First-principles data

[HSE06 hybrid DFT] AlAs2Ga in No. 156, +1.5% biaxial strain in the (0001) plane: calculated band gap = 1.38 eV
[r2SCAN meta-GGA] CaO2Si in No. 2: density = 3.05 g/cm³, energy above competing phases = 100 meV/atom, cohesive energy = 5.92 eV/atom
[r2SCAN+rVV10 with HSE06 band edges] S4SeSr5 in No. 12, vacancy on the Sr sublattice (V_{Sr}), site 2a at 0 0 0: transition level above valence band (-1/-2) = 0.88 eV, transition level below conduction band (-1/-2) = 2.42 eV
[MACE-MPA-0 (machine-learned potential)] B3Re in No. 166: lowest optical phonon at the zone centre (negative if imaginary) = 91.50 cm⁻¹
[r2SCAN+rVV10] C18H26N4O10S2 in No. 2: calculated least direct gap = 3.24 eV
[r2SCAN+rVV10] β-Br3Np: bulk over shear modulus = 1.69, longitudinal sound speed = 2.64 km/s, transverse sound speed = 1.52 km/s, mean sound speed = 1.69 km/s, Debye temperature = 162 K, minimum lattice thermal conductivity = 0.33 W/(m K)
[r2SCAN meta-GGA] CuMg3Pt2Y3 in No. 189: electrons per atom (filled shells, Y 4d) = 2.3, band centre from the Fermi level (filled shells, Y 4d) = -2.25 eV, electrons per atom (filled shells, Pt 5d) = 9.1, band centre from the Fermi level (filled shells, Pt 5d) = -3.53 eV, electrons per atom (filled shells, Cu 3d) = 9.8, band centre from the Fermi level (filled shells, Cu 3d) = -3.21 eV
[r2SCAN+rVV10] Ac2FNTe in No. 119: electron effective mass = 0.49 m_e